At the HSE06 hybrid DFT level, CaGa2As2O7 in R32 shows a calculated band-gap energy of 5.3 eV.